{"compound": "Hf₃MgN₄", "space_group": "I4/mmm, No. 139", "system": "spin-orbit: if heavy", "method": "Eliashberg theory (on r2SCAN's linear response, with PBEsol's spin-orbit correction)", "r2SCAN superconducting coherence length in the clean limit, including any spin-orbit correction [nm]": 208, "superconducting gap variation across the Fermi surface (r2SCAN, SOC-corrected where applicable) [%]": 28, "λep⟨(ħω)²⟩ in r²SCAN, including any correction for spin–orbit coupling [meV²]": 953}